{"compound": "La3YPt4", "space_group": "P-1", "method": "r²SCAN", "EFG tensor eigenvalue V_zz for Y [×10²¹ V/m²]": 1.63, "electric field gradient asymmetry η at the yttrium nucleus": 0.93}
{"compound": "ScZrGe4", "space_group": "Amm2", "method": "r²SCAN", "EFG tensor eigenvalue V_zz for Sc [×10²¹ V/m²]": -0.72, "electric field gradient asymmetry η at the scandium nucleus": 0.55, "size of the Sc NMR quadrupolar coupling C_Q [MHz]": 3.82, "highest Sc NQR frequency [MHz]": 0.792, "EFG tensor eigenvalue V_zz for Zr [×10²¹ V/m²]": -1.82, "electric field gradient asymmetry η at the zirconium nucleus": 0.08}
{"compound": "Sr5AuP", "space_group": "P21/m", "method": "r²SCAN", "EFG tensor eigenvalue V_zz for P [×10²¹ V/m²]": -1.44, "electric field gradient asymmetry η at the phosphorus nucleus": 0.63}
{"compound": "Sc2MnPdC", "space_group": "P4/mmm", "method": "r²SCAN", "EFG tensor eigenvalue V_zz for Sc [×10²¹ V/m²]": -9.35, "electric field gradient asymmetry η at the scandium nucleus": 0.24, "size of the Sc NMR quadrupolar coupling C_Q [MHz]": 49.8, "highest Sc NQR frequency [MHz]": 10.6, "EFG tensor eigenvalue V_zz for Mn [×10²¹ V/m²]": -16.8, "electric field gradient asymmetry η at the manganese nucleus": 0.03}